We ran r²SCAN on Ba5Pu2O12 (space group P-1) and found that its average electron effective mass is 48.00 m₀. When Fe₆CN₃ (001) (space group P1) is calculated with r²SCAN, the surface energy σ is 1.15 J m-2. When ilmenite-structured MgTiO₃(101̄4) with a Ni(111) overlayer is calculated with r2SCAN+rVV10 (remark: this method failed a lab check: a work of adhesion's change between two substrates), the ideal work of separation is 1.24 J m-2, the interfacial work of adhesion (bounded above by 2γ of the metal) is 1.24 J m-2 and the equilibrium wetting angle θeq is 120 °. We ran r2SCAN+rVV10 on a film of Ir₂Si(010) on CsF(110) and found that its closest atomic contact across the interface is 1.66 Å and its interfacial dipole is 2.21 eV.